We ran scattering in proportion to the density of states in r2SCAN with spin-orbit coupling on Ba2ZnAs2 in Ibam (temperature: 300, doping: 20) and found that its Seebeck coefficient α with DOS-proportional scattering at an n-type carrier density of 10²⁰ cm⁻³ and 300 K is -25 μV K⁻¹ and its Seebeck coefficient at 300 K and a hole concentration of 10²⁰ cm⁻³ (scattering rate proportional to the DOS) is 161 μV K⁻¹.